{"formula": "UCo2P2", "sg": "P4/nmm", "xc": "DFT (r2SCAN)", "magnetic moment [μB/atom]": 0.00}